Computed values

| formula | symmetry | method | vibrational entropy S_vib at T = 50 K [J/(mol K)] | vibrational entropy S_vib at T = 100 K [J/(mol K)] | vibrational entropy S_vib at T = 200 K [J/(mol K)] | vibrational entropy S_vib at T = 298 K [J/(mol K)] | vibrational entropy S_vib at T = 600 K [J/(mol K)] | vibrational entropy S_vib at T = 1000 K [J/(mol K)] |
|---|---|---|---|---|---|---|---|---|
| ZrVGe | I4/mmm, tetragonal | DFT-r2SCAN | 4.2 | 21.9 | 58.5 | 84.9 | 135.0 | 172.5 |